Calculated properties

compound; space group; system; functional; remark; result
P6₃/mmc Co (10-10) deposited on P4/nmm LaOF (101); -; -; r2SCAN+rVV10; this method failed a lab check: work of separation; work of separation 1.36 J/m²
rock-salt YBi; No. 225; (110) surface, a half layer of YBi termination above YBi; r2SCAN+rVV10; -; surface energy 1.00 J/m²
Ti₂SnO₆; No. 162; -; r2SCAN meta-GGA; -; "bulk over shear modulus 1.86; longitudinal sound speed 8.45 km/s; transverse sound speed 4.73 km/s; mean sound speed 5.26 km/s; Debye temperature 710 K; minimum lattice thermal conductivity 2.0 W/(m K)"
Ba2ZrF8; Pnma; temperature: 300; Boltzmann equation in the hybrid HSE06; -; mean width of the phonons, as a share of their frequency, at 300 K by the Boltzmann equation in HSE06 10.07 %
RbMgBO₃; No. 198; -; r2SCAN meta-GGA; -; distance to the next valence band 0.00 eV
NbIr₃; No. 221; -; r2SCAN meta-GGA; -; "states at Fermi level with spin-orbit coupling 0.32 per eV per atom; cohesive energy with spin-orbit coupling 7.05 eV/atom"
Na₂BeO₂; No. 12; -; r2SCAN meta-GGA; -; "density 2.18 g/cm³; energy above competing phases 38 meV/atom; cohesive energy 4.36 eV/atom"
amorphous Co68P19W13; -; -; r2SCAN meta-GGA; a learned potential made the glass; "density 10.122 g/cm³; mean coordination 11.953; mean bond length 2.519 Å; formation energy -0.034 eV/atom"
Sc4MgRh2Pd; R-3m; -; r2SCAN meta-GGA; -; "electrons per atom (filled shells, Sc 3d) 1.8; band centre from the Fermi level (filled shells, Sc 3d) -2.22 eV; electrons per atom (filled shells, Rh 4d) 8.4; band centre from the Fermi level (filled shells, Rh 4d) -2.75 eV; electrons per atom (filled shells, Pd 4d) 9.3; band centre from the Fermi level (filled shells, Pd 4d) -4.00 eV"
Pd5TlAs; P4/mmm; -; r2SCAN+rVV10; -; calculated band gap 0.00 eV
HfVSi; No. 139; no spin; r2SCAN meta-GGA; -; "shear modulus 73.9 GPa; Young's modulus 194 GPa"
BaLaPdS₃; No. 63; -; r2SCAN+rVV10; -; "plasma frequency 1.84 eV; rms Fermi velocity 2.17 ×10⁵ m/s; resistivity times mean free path 33.4 ×10⁻¹⁶ Ω m²; lowest plasma frequency 1.06 eV; highest plasma frequency 2.72 eV; resistivity times mean free path along best axis 16.4 ×10⁻¹⁶ Ω m²"